Crystal	Symmetry	Theory	Reflectance (450 nm) [%]	Reflectance (550 nm) [%]	Reflectance (633 nm) [%]	Reflectance (650 nm) [%]
Sc2Au4Al3	Cmce	DFT-r2SCAN	44	50	55	56
ScTa$_2$Ru$_5$B$_2$	Cmmm, no. 65	DFT-r2SCAN	56	55	54	54
ZrTiSnC	P-3m1	DFT-r2SCAN	48	50	47	48
SrCa3GeSi3	Pmm2	DFT-r2SCAN	42	40	35	34